When tetragonal Rh3RuY2Si4 (space group P-4m2) is calculated with r²SCAN, the ρλ along the worst axis is 18.4 ×10⁻¹⁶ Ω m².
When ZrPtS4 (space group P2/m) is calculated with rev-vdW-DF2, the average electron effective mass is 0.42 m0.